With HSE06, we obtain for the complex formed by O-site C and the Cu interstitial in m-hafnium(IV) oxide (remark: C_O–Cu_i(+5) may not be converged; a level of C_O–Cu_i may be missing) a binding energy of the complex (energy cost of separating the pair) for (C(O)-Cuᵢ)⁵⁺ from C(O)⁴⁺ + Cuᵢ⁺ of -0.03 eV.